{"compound": "PdCrO2", "space_group": "R-3m, no. 166", "method": "revPBE+D3", "unit cell volume (hexagonal axes, 12 atoms) [Å³]": 132.1}
{"compound": "AuSCl", "space_group": "P-1, no. 2", "method": "rev-vdW-DF2", "unit cell volume (6 atoms) [Å³]": 144.4}